Within r2SCAN+rVV10, CsTl2Br8 (space group C2/m) is found to have a ΔE_hull of 102 meV per atom, an energy of cohesion of 2.30 eV/atom, a N(EF) of 0.25 per eV per atom, a Sommerfeld constant without mass enhancement of 6.6 mJ/(mol K²), a theoretical density of 4.81 g/cm³ and a formation energy with SOC of -0.718 eV/atom.